Calculated properties

At the r2SCAN shifted to the HSE06 gap level, BaLu2O4 in Pnma shows a direct optical absorption onset E_onset at 1 μm⁻¹ of 5.36 eV, a calculated optical absorption onset relative to Eg of 0.67 eV, a direct optical absorption onset E_onset at 10 μm⁻¹ of 6.52 eV, a direct-transition absorption coefficient α(589 nm) of 0.00 per μm and a maximum theoretical PV efficiency for a 0.5-micrometer-thick absorber (direct absorption only) of 0.0 %.

At the r2SCAN shifted to the HSE06 gap level, Li4UO5 in No. 87 shows a direct optical absorption onset E_onset at 1 μm⁻¹ of 4.29 eV, a calculated optical absorption onset relative to Eg of 0.25 eV, a direct optical absorption onset E_onset at 10 μm⁻¹ of 4.91 eV, a direct-transition absorption coefficient α(589 nm) of 0.00 per μm and a maximum theoretical PV efficiency for a 0.5-micrometer-thick absorber (direct absorption only) of 0.0 %.

According to r2SCAN+rVV10 shifted to the HSE06 gap, Rb3LaCl6 in No. 148 has a direct optical absorption onset E_onset at 1 μm⁻¹ of 6.67 eV, a calculated optical absorption onset relative to Eg of 0.11 eV, a direct optical absorption onset E_onset at 10 μm⁻¹ of 6.71 eV, a direct-transition absorption coefficient α(589 nm) of 0.00 per μm and a maximum theoretical PV efficiency for a 0.5-micrometer-thick absorber (direct absorption only) of 0.0 %.

According to r2SCAN+rVV10 shifted to the HSE06 gap, C10H11N3O5 in No. 2 has a direct optical absorption onset E_onset at 1 μm⁻¹ of 3.33 eV, a calculated optical absorption onset relative to Eg of 0.07 eV, a direct optical absorption onset E_onset at 10 μm⁻¹ of 3.96 eV, a direct-transition absorption coefficient α(589 nm) of 0.00 per μm and a maximum theoretical PV efficiency for a 0.5-micrometer-thick absorber (direct absorption only) of 2.0 %.

According to r2SCAN+rVV10 shifted to the HSE06 gap, C13H9CdNO4 in C2/c has a direct optical absorption onset E_onset at 1 μm⁻¹ of 4.67 eV, a calculated optical absorption onset relative to Eg of 0.05 eV, a direct optical absorption onset E_onset at 10 μm⁻¹ of 4.86 eV, a direct-transition absorption coefficient α(589 nm) of 0.00 per μm and a maximum theoretical PV efficiency for a 0.5-micrometer-thick absorber (direct absorption only) of 0.0 %.

According to r2SCAN+rVV10 shifted to the HSE06 gap, C16H23N3O6 in No. 1 has a direct optical absorption onset E_onset at 1 μm⁻¹ of 3.61 eV, a calculated optical absorption onset relative to Eg of 0.00 eV, a direct optical absorption onset E_onset at 10 μm⁻¹ of 3.62 eV, a direct-transition absorption coefficient α(589 nm) of 0.00 per μm and a maximum theoretical PV efficiency for a 0.5-micrometer-thick absorber (direct absorption only) of 0.9 %.

At the r2SCAN+rVV10 shifted to the HSE06 gap level, KCd2Cl5 in No. 63 shows a direct optical absorption onset E_onset at 1 μm⁻¹ of 4.91 eV, a calculated optical absorption onset relative to Eg of 0.75 eV, a direct optical absorption onset E_onset at 10 μm⁻¹ of 5.46 eV, a direct-transition absorption coefficient α(589 nm) of 0.00 per μm and a maximum theoretical PV efficiency for a 0.5-micrometer-thick absorber (direct absorption only) of 0.0 %.

According to r2SCAN shifted to the HSE06 gap + SOC, KPb2(CO3)2F in No. 194 has a direct optical absorption onset E_onset at 1 μm⁻¹ of 4.78 eV, a calculated optical absorption onset relative to Eg of 0.65 eV, a direct optical absorption onset E_onset at 10 μm⁻¹ of 4.90 eV, a direct-transition absorption coefficient α(589 nm) of 0.00 per μm and a maximum theoretical PV efficiency for a 0.5-micrometer-thick absorber (direct absorption only) of 0.0 %.

According to r2SCAN shifted to the HSE06 gap, TlBa2YF8 in No. 119 has a direct optical absorption onset E_onset at 1 μm⁻¹ of 6.01 eV, a calculated optical absorption onset relative to Eg of 0.19 eV, a direct optical absorption onset E_onset at 10 μm⁻¹ of 6.01 eV, a direct-transition absorption coefficient α(589 nm) of 0.00 per μm and a maximum theoretical PV efficiency for a 0.5-micrometer-thick absorber (direct absorption only) of 0.0 %.

According to r2SCAN shifted to the HSE06 gap, FrMgAlF6 in No. 74 has a direct optical absorption onset E_onset at 1 μm⁻¹ of 9.16 eV, a calculated optical absorption onset relative to Eg of 0.13 eV, a direct optical absorption onset E_onset at 10 μm⁻¹ of 10.14 eV, a direct-transition absorption coefficient α(589 nm) of 0.00 per μm and a maximum theoretical PV efficiency for a 0.5-micrometer-thick absorber (direct absorption only) of 0.0 %.

According to r2SCAN+U shifted to the HSE06 gap, Na2ZnNiF6 in No. 14 has a direct optical absorption onset E_onset at 1 μm⁻¹ of 6.62 eV, a calculated optical absorption onset relative to Eg of 0.41 eV, a direct optical absorption onset E_onset at 10 μm⁻¹ of 7.51 eV, a direct-transition absorption coefficient α(589 nm) of 0.00 per μm and a maximum theoretical PV efficiency for a 0.5-micrometer-thick absorber (direct absorption only) of 0.0 %.

At the r2SCAN shifted to the HSE06 gap + SOC level, Li2PbCl4 in No. 122 shows a direct optical absorption onset E_onset at 1 μm⁻¹ of 4.33 eV, a calculated optical absorption onset relative to Eg of 0.48 eV, a direct optical absorption onset E_onset at 10 μm⁻¹ of 4.42 eV, a direct-transition absorption coefficient α(589 nm) of 0.00 per μm and a maximum theoretical PV efficiency for a 0.5-micrometer-thick absorber (direct absorption only) of 0.0 %.